Simulation summary

hexagonal Sr3Ta6Si4O26 (space group P-62m), vacant Ta site (VTa) by HSE -> (3+/2+) triple donor level below the conduction band 4.02 eV, (0/5−) transition level above the valence band 2.31 eV, (0/5−) transition level below the conduction band 2.40 eV
orthorhombic LaV2O6(IO3) (space group Pbcm), vanadium antisite on the La site by DD-RSH-CAM -> (+/0) donor level below the conduction band 3.42 eV, (0/−) acceptor level above the valence band 2.49 eV, (0/−) acceptor level below the conduction band 2.81 eV
shcherbinaite (V2O5), vacant O site (Va_O), on the 4e position, fractional coordinates 0.25, 0.1, 0.49 by DD-RSH-CAM (remark: further charges may be stable) -> (2+/+) double donor level below the conduction band 2.85 eV
rhombohedral ThNF (space group R-3m), vacant Th site (VTh) by HSE -> (2+/+) double donor level below the conduction band 2.64 eV
ilmenite-type MgTiO3, O self-interstitial (O_i) by r2SCAN with HSE06 band edges (remark: further charges may be stable) -> (4+/3+) transition level below the conduction band 5.17 eV, (3+/+) transition level above the valence band 0.85 eV, (3+/+) transition level below the conduction band 4.46 eV, (+/0) donor level above the valence band 1.37 eV, (+/0) donor level below the conduction band 3.94 eV